DFT results

Ac8Rh3Pd21 (P4/mmm) by r²SCAN -> unit cell volume (Z = 2) 1252 Å³
cryolite (sodium aluminum hexafluoride) by PET-OMat (a learned potential that was trained on PBE), at its own relaxed structure and not DFT's -> unit cell volume 245.0 Å³, number of atoms in the cell 20
LiFe2F7 (P21/c) by r2SCAN+U -> conventional cell volume 456.0 Å³, number of atoms in the cell 40
PdNi2 (P63/mmc) by EAM (force field) -> unit cell volume 77.16 Å³, number of formula units Z 2, volume per atom 12.86 Å³
CdZnO2 (Pmn21) by PET-OMat-S (machine-learned potential) -> unit cell volume 115.8 Å³, number of formula units Z 2, volume per atom 14.48 Å³
Mg8In3 (C2/m) by r²SCAN -> volume of the unit cell 493.2 Å³, number of formula units Z 2, volume per atom 22.42 Å³
Sr16Y7Bi8NbO48 (P1) by r2SCANh -> volume of the conventional unit cell 1179 Å³, number of atoms in the cell 80
Ba3Al2P4 (Pnma) by r²SCAN -> unit cell volume (Z = 4) 985.7 Å³, volume per atom 27.38 Å³
Cu7Mn3O10 (C2/m) by r²SCAN -> unit-cell volume (40 atoms) 546.0 Å³
LaSbTe (Pnma) by r2SCAN+rVV10 -> volume of the unit cell (Z = 4) 377.0 Å³, volume per atom 31.42 Å³
carbon dioxide (CO2) (P42/mnm) by SevenNet-l3i5+D3(BJ) (machine-learned potential) -> volume of the unit cell (Z = 2) 86.04 Å³
FeNb2VSe10 (Pm) by r2SCAN+rVV10 -> conventional cell volume (14 atoms) 303.5 Å³, volume per atom 21.68 Å³